With PBEsol+DMFT, we obtain for V5Te4 (I4/m) (+1.5% shear strain between [001] and [110]) an electronic specific heat coefficient of 32.283 mJ/(mol K²).
With PBEsol+DMFT, we obtain for CoTe5 (P2/m) an electronic specific heat coefficient of 10.386 mJ/(mol K²).
Calculations on MoPt₂Si₃ (Pmc2₁) with PBEsol+DMFT yield an electronic specific heat coefficient of 3.072 mJ/(mol K²).
Calculations on La₆Rh₂Sn (C2/m) with r2SCAN yield a hull distance of 90 meV/atom, an E_coh per atom of 4.78 eV/atom, a density of states at the Fermi level of 0.84 per eV per atom, a bare Sommerfeld coefficient of 17.82 mJ/(mol K²), a ρ_calc of 7.22 g cm⁻³ and a SOC-corrected formation energy of -0.587 eV/atom.
With PBEsol, we obtain for BaSb (C2/m) a wavenumber of the lowest-lying optical phonon at the Brillouin zone centre (negative if imaginary) of 53.50 cm⁻¹, an average linear thermal expansion coefficient at room temperature of 17.22 10⁻⁶/K, an average Grüneisen parameter at room temperature of 1.503, a molar heat capacity at constant pressure and 300 K of 50.70 J/(mol K) and an entropy S at T = 298.15 K of 100.24 J/(mol K).
With PBEsol+DMFT, we obtain for SrCo₂Ge₂ (I4/mmm) (at the lattice parameters of SrRu₂Ge₂) an electronic specific heat coefficient of 25.235 mJ/(mol K²).
Calculations on C₁₈H₁₄CuN₈ (P1̄) with r2SCAN+rVV10 yield a constant-volume heat capacity at 50 K of 115 J/(mol K), a constant-volume heat capacity at 100 K of 205 J/(mol K), a constant-volume heat capacity at 200 K of 328 J/(mol K), a constant-volume heat capacity at 298 K of 430 J/(mol K), a constant-volume heat capacity at 600 K of 660 J/(mol K) and a constant-volume heat capacity at 1000 K of 812 J/(mol K).
With PBEsol+DMFT, we obtain for RuSe₄ (C2/m) an electronic specific heat coefficient of 2.880 mJ/(mol K²).
With r2SCAN+rVV10, we obtain for a-Al₀.₇₅Ge₀.₂Zr₀.₀₅Ox (remark: a learned potential made the glass) a vibrational entropy at room temperature of 1.73 k_B per atom and a zero-point vibrational energy of 87.3 meV/atom.
Calculations on Nb₃ZnN (Cmcm) with r2SCAN yield a hull distance of 60 meV/atom, an E_coh per atom of 5.78 eV/atom, a density of states at the Fermi level of 0.44 per eV per atom, a bare Sommerfeld coefficient of 5.15 mJ/(mol K²) and a ρ_calc of 8.24 g cm⁻³.
With r2SCAN+rVV10, we obtain for a-Ge–Sb–Se (14 at.% Ge, 20 at.% Sb and 66 at.% Se) (remark: a learned potential made the glass) a vibrational entropy at room temperature of 5.12 k_B per atom and a zero-point vibrational energy of 25.1 meV/atom.
With r2SCAN, we obtain for SrAg6Al2 (P4/mmm) a hull distance of 64 meV/atom, an E_coh per atom of 3.04 eV/atom, a density of states at the Fermi level of 0.38 per eV per atom, a bare Sommerfeld coefficient of 8.01 mJ/(mol K²) and a ρ_calc of 7.23 g cm⁻³.
Calculations on Nb₆AlSn (Pm3̄) with PBEsol+DMFT yield an electronic specific heat coefficient of 35.576 mJ/(mol K²).
Measurements on Zn2GeO4 (R-3) find a standard entropy of 145.12 J/(mol K) (298.15 K). With r2SCAN, we obtain for cubic spinel zinc orthogermanate (Zn2GeO4) a S_vib(50 K) of 6.3 J/(mol K), a S_vib(100 K) of 30.1 J/(mol K), a S_vib(200 K) of 85.4 J/(mol K), a S_vib(298 K) of 134.4 J/(mol K), a S_vib(600 K) of 239.4 J/(mol K) and a S_vib(1000 K) of 324.1 J/(mol K).
Calculations on CoPdNi₂ (P6̄m2) with PBEsol+DMFT yield an electronic specific heat coefficient of 81.48 mJ/(mol K²).
Calculations on Ca₆TiO₈ (Fm3̄m) with r2SCAN, harmonic, at constant volume yield a constant-volume heat capacity at 298 K (r2SCAN, harmonic approximation) of 303 J/(mol K).
Calculations on LiNi2P2 (I4/mmm) with r2SCAN yield a constant-volume heat capacity at 50 K of 16.0 J/(mol K), a constant-volume heat capacity at 100 K of 53.5 J/(mol K), a constant-volume heat capacity at 200 K of 95.0 J/(mol K), a constant-volume heat capacity at 298 K of 109.5 J/(mol K), a constant-volume heat capacity at 600 K of 120.5 J/(mol K) and a constant-volume heat capacity at 1000 K of 123.0 J/(mol K).
With PBEsol+DMFT, we obtain for Hf2NbMo3 (R-3m) an electronic specific heat coefficient of 9.186 mJ/(mol K²).
Calculations on Pt₃In₂ co-doped with Cu (5 of 12 Pt sites) and Zn (4 of 8 In sites) with r2SCAN (remark: it fails the test of stability) yield a relative volume change upon formation from the pure elements of 0.927 %, a formation enthalpy of -0.370 eV/atom and a signed distance to the convex hull of competing phases (negative if stable) of 0.097 eV/atom.
With r2SCAN, we obtain for SrMgZnIn2 (I-4m2) a hull distance of 75 meV/atom, an E_coh per atom of 2.30 eV/atom, a density of states at the Fermi level of 0.44 per eV per atom, a bare Sommerfeld coefficient of 5.15 mJ/(mol K²) and a ρ_calc of 5.20 g cm⁻³.
With r2SCAN, we obtain for Mg2Ru5B4 (Pbam) a hull distance of 0.0 meV/atom, an E_coh per atom of 5.81 eV/atom, a density of states at the Fermi level of 0.41 per eV per atom, a bare Sommerfeld coefficient of 10.8 mJ/(mol K²) and a ρ_calc of 8.06 g cm⁻³.
Calculations on RbNpAu2Sb2 (P-3m1) with r2SCAN+rVV10 yield a hull distance of 0.0 meV/atom, an E_coh per atom of 3.81 eV/atom, a density of states at the Fermi level of 0.12 per eV per atom, a bare Sommerfeld coefficient of 1.74 mJ/(mol K²), a ρ_calc of 9.09 g cm⁻³ and a SOC-corrected formation energy of -0.628 eV/atom.
Calculations on hafnium tin carbide MAX phase (Hf2SnC) with r2SCAN yield a constant-volume heat capacity at 50 K of 27.6 J/(mol K), a constant-volume heat capacity at 100 K of 56.0 J/(mol K), a constant-volume heat capacity at 200 K of 76.4 J/(mol K), a constant-volume heat capacity at 298 K of 86.0 J/(mol K), a constant-volume heat capacity at 600 K of 95.6 J/(mol K) and a constant-volume heat capacity at 1000 K of 98.0 J/(mol K).
Calculations on Sr₃SbN (P6₃/mmc) with r2SCAN+rVV10 yield a constant-volume heat capacity at 50 K of 50.5 J/(mol K), a constant-volume heat capacity at 100 K of 84.0 J/(mol K), a constant-volume heat capacity at 200 K of 107.5 J/(mol K), a constant-volume heat capacity at 298 K of 116.0 J/(mol K), a constant-volume heat capacity at 600 K of 122.5 J/(mol K) and a constant-volume heat capacity at 1000 K of 124.0 J/(mol K).
With PBEsol+DMFT, we obtain for MoAl₅ (P6₃22) an electronic specific heat coefficient of 2.604 mJ/(mol K²).
With PBEsol+DMFT, we obtain for CdFe₂SiP (I4mm) an electronic specific heat coefficient of 18.705 mJ/(mol K²).
With r2SCAN, we obtain for Mn4Se5S (C2/m) a hull distance of 54 meV/atom, an E_coh per atom of 3.61 eV/atom, a density of states at the Fermi level of 0.28 per eV per atom, a bare Sommerfeld coefficient of 6.7 mJ/(mol K²) and a ρ_calc of 5.13 g cm⁻³.
With PBEsol+DMFT, we obtain for PtRhAl₂ (I4̄m2) an electronic specific heat coefficient of 4.028 mJ/(mol K²).
With PBEsol+DMFT, we obtain for Ti₄CoPd (P4/mmm) an electronic specific heat coefficient of 19.098 mJ/(mol K²).
With r2SCAN+rVV10, we obtain for NbW₂Se₄S₂ (R3m) a hull distance of 28 meV/atom, an E_coh per atom of 5.32 eV/atom, a density of states at the Fermi level of 0.29 per eV per atom, a bare Sommerfeld coefficient of 6.21 mJ/(mol K²), a ρ_calc of 7.64 g cm⁻³ and a SOC-corrected formation energy of -0.804 eV/atom.
Calculations on Cd(C₂H₆OS)₂(SCN)₂ (P1̄) with r2SCAN+rVV10 yield a S_vib(50 K) of 68 J/(mol K), a S_vib(100 K) of 167 J/(mol K), a S_vib(200 K) of 324 J/(mol K), a S_vib(298 K) of 446 J/(mol K), a S_vib(600 K) of 721 J/(mol K) and a S_vib(1000 K) of 977 J/(mol K).
With r2SCAN+U, we obtain for LiCrW₂O₈ (C2/c) a S_vib(50 K) of 11 J/(mol K), a S_vib(100 K) of 42 J/(mol K), a S_vib(200 K) of 125 J/(mol K), a S_vib(298 K) of 200 J/(mol K), a S_vib(600 K) of 373 J/(mol K) and a S_vib(1000 K) of 517 J/(mol K).